{"formula": "monoclinic SbP2", "sg": "C2/m", "xc": "r2SCAN+rVV10", "ΔE_hull [meV atom⁻¹]": 53, "atomisation energy per atom [eV per atom]": 3.24, "N(E_F) [per eV per atom]": 0.09, "γ_band [mJ/(mol K²)]": 0.66, "ρ [g/cm^3]": 4.12, "E_form (SOC) [eV per atom]": 0.054}
{"formula": "orthorhombic Mg5Zn", "sg": "Amm2", "xc": "r2SCAN", "ΔE_hull [meV atom⁻¹]": 46, "atomisation energy per atom [eV per atom]": 1.67, "N(E_F) [per eV per atom]": 0.33, "γ_band [mJ/(mol K²)]": 4.68, "ρ [g/cm^3]": 2.49}
{"formula": "LaCuZnGe2", "sg": "I-4m2", "xc": "r2SCAN", "ΔE_hull [meV atom⁻¹]": 13, "atomisation energy per atom [eV per atom]": 3.97, "N(E_F) [per eV per atom]": 0.29, "γ_band [mJ/(mol K²)]": 3.45, "ρ [g/cm^3]": 7.30}
{"formula": "hexagonal Mg14NbBi", "sg": "P-6m2", "xc": "r2SCAN", "ΔE_hull [meV atom⁻¹]": 94, "atomisation energy per atom [eV per atom]": 2.00, "N(E_F) [per eV per atom]": 0.50, "γ_band [mJ/(mol K²)]": 19.0, "ρ [g/cm^3]": 2.98, "E_form (SOC) [eV per atom]": 0.048}
{"formula": "tetragonal ordered Sc2Mg0.5Zn0.5", "sg": "P4/mmm", "xc": "r2SCAN", "ΔE_hull [meV atom⁻¹]": 26, "atomisation energy per atom [eV per atom]": 3.35, "N(E_F) [per eV per atom]": 0.70, "γ_band [mJ/(mol K²)]": 4.92, "ρ [g/cm^3]": 3.32}
{"formula": "monoclinic Ba2Co5P4", "sg": "C2/m", "xc": "r2SCAN", "ΔE_hull [meV atom⁻¹]": 60, "atomisation energy per atom [eV per atom]": 4.47, "N(E_F) [per eV per atom]": 0.46, "γ_band [mJ/(mol K²)]": 11.8, "ρ [g/cm^3]": 6.29}
{"formula": "Sr2Sn", "sg": "Fm-3m", "xc": "r2SCAN", "lowest optical phonon frequency at Γ (imaginary shown as negative) [1/cm]": 110.5, "coefficient of linear expansion at room temperature averaged over the three principal axes [×10⁻⁶ K⁻¹]": 14.26, "Grüneisen parameter at room temperature": 1.214, "C_p at room temperature [J/(mol K)]": 74.67, "entropy S at T = 298.15 K [J/(mol K)]": 139.86}
{"formula": "cubic ThRu3C", "sg": "Pm-3m", "xc": "r2SCAN", "ΔE_hull [meV atom⁻¹]": 0.0, "atomisation energy per atom [eV per atom]": 6.79, "N(E_F) [per eV per atom]": 0.38, "γ_band [mJ/(mol K²)]": 4.45, "ρ [g/cm^3]": 12.18, "E_form (SOC) [eV per atom]": -0.310}
{"formula": "trigonal Mg2In2Se4S", "sg": "P-3m1", "xc": "r2SCAN+rVV10", "vib. entropy (50 K) [J/(mol K)]": 48.6, "vib. entropy (100 K) [J/(mol K)]": 124.2, "vib. entropy (200 K) [J/(mol K)]": 245.7, "vib. entropy (298 K) [J/(mol K)]": 328.5, "vib. entropy (600 K) [J/(mol K)]": 480.6, "vib. entropy (1000 K) [J/(mol K)]": 594.0}
{"formula": "ZrTi2Te6", "sg": "P-31m", "xc": "PBEsol+DMFT", "Sommerfeld parameter γ [mJ/(mol K²)]": 9.774}
{"formula": "monoclinic V2Se3", "sg": "Cm", "xc": "PBEsol+DMFT", "Sommerfeld parameter γ [mJ/(mol K²)]": 11.370}
{"formula": "orthorhombic ordered Sr0.75Ca0.25FeO3", "sg": "Amm2", "xc": "r2SCAN", "ΔE_hull [meV atom⁻¹]": 10, "atomisation energy per atom [eV per atom]": 5.28, "N(E_F) [per eV per atom]": 0.18, "γ_band [mJ/(mol K²)]": 2.15, "ρ [g/cm^3]": 5.40}
{"formula": "Cu2P7", "sg": "C2/m", "xc": "r2SCAN", "isochoric heat capacity C_V at T = 50 K [J/(mol K)]": 32.4, "isochoric heat capacity C_V at T = 100 K [J/(mol K)]": 87.3, "isochoric heat capacity C_V at T = 200 K [J/(mol K)]": 158.4, "isochoric heat capacity C_V at T = 298 K [J/(mol K)]": 189.0, "isochoric heat capacity C_V at T = 600 K [J/(mol K)]": 214.2, "isochoric heat capacity C_V at T = 1000 K [J/(mol K)]": 220.5}
{"formula": "hexagonal EuCuBi", "sg": "P63/mmc", "xc": "r2SCAN+rVV10", "ΔE_hull [meV atom⁻¹]": 53, "atomisation energy per atom [eV per atom]": 3.66, "N(E_F) [per eV per atom]": 0.17, "γ_band [mJ/(mol K²)]": 1.17, "ρ [g/cm^3]": 9.19, "E_form (SOC) [eV per atom]": -0.607}
{"formula": "rock-salt CsF", "sg": "Fm-3m", "lab value": "linear thermal expansion coefficient 31.7 10⁻⁶/K, Grüneisen parameter 1.49 (NaCl structure, 298 K, thermal expansion data), heat capacity 51.1 J/(mol K) (298 K), standard entropy 93 J/(mol K) (298 K)", "xc": "PBEsol", "coefficient of linear expansion at room temperature averaged over the three principal axes [×10⁻⁶ K⁻¹]": 34.68, "Grüneisen parameter at room temperature": 1.774, "C_p at room temperature [J/(mol K)]": 51.30, "entropy S at T = 298.15 K [J/(mol K)]": 92.40}
{"formula": "La4CoSb2", "sg": "Cmmm", "xc": "PBEsol+DMFT", "Sommerfeld parameter γ [mJ/(mol K²)]": 12.348}